Calculated properties

- Al2Te3 [P-3m1]: r2SCAN+rVV10 total magnetic moment per atom 0.00 μB/atom
- KDyGe2O6 [C2/c]: r2SCAN meta-GGA electron DOS effective mass 0.47 m_e, CB effective density of states at 300 K 8e+18 per cm³, energy separation to the next conduction band 1.56 eV, effective mass (holes) 5.1 m_e, density of states effective mass of holes 5.1 m_e, effective density of states in the valence band at 300 K 2.9e+20 per cm³
- InCu2YO4 [P-3m1, No. 164], hole carriers: HSE06 + spin-orbit coupling S at carrier concentration 1e+18 cm⁻³ and T = 300 K 755 μV/K, S at carrier concentration 1e+19 cm⁻³ and T = 300 K 557 μV/K, S at carrier concentration 1e+20 cm⁻³ and T = 300 K 359 μV/K, S at carrier concentration 1e+21 cm⁻³ and T = 300 K 166 μV/K
- Sr6MgRu2O12 [C2/m]: HSE06 hybrid DFT electronic contribution to the dielectric constant 4.65, refractive index 2.16, birefringence 0.112, optical reflectivity at photon energies below E_g 0.134, α_e 37.8 Å³ per formula unit